* intermetallic TaAgAl2 (space group P4/mmm): rSCAN cell volume V 65.54 Å³, number of formula units Z 1
* Bi1 Ge1 Sc1 Te4 (space group C2/m): r²SCAN+rVV10 cell volume V 899.6 Å³, number of formula units Z 4
* CGe2Si5 (space group Pmm2): r2SCAN meta-GGA cell volume V 142.8 Å³, number of formula units Z 1, volume per atom 17.85 Å³
* C (carbon) (space group R-3): SCC-DFTB (tight binding) cell volume V (hexagonal axes, 24 atoms) 135.2 Å³